Calculated properties

CsCuSe<sub>4</sub> in P2<sub>1</sub>2<sub>1</sub>2<sub>1</sub>; r²SCAN+rVV10; unit-cell volume: 687.1 Å³; number of atoms in the cell: 24; volume per atom: 28.63 Å³
RbAg<sub>2</sub>SbS<sub>4</sub> in P3<sub>2</sub>21; BEEF-vdW (remark: it relaxed far from the starting structure); unit-cell volume (Z = 3): 703.2 Å³; volume per atom: 29.30 Å³
Ba<sub>3</sub>Sr<sub>3</sub>Zn<sub>2</sub>CdIn<sub>3</sub> in Imm2; PET-OMAD-S (machine-learned potential); unit-cell volume: 792.8 Å³; number of formula units Z: 2; volume per atom: 33.03 Å³
ordered CsI<sub>0.25</sub>Br<sub>0.75</sub> in Im-3m; DFT-PBEsol; unit-cell volume: 647.6 Å³; number of atoms in the cell: 16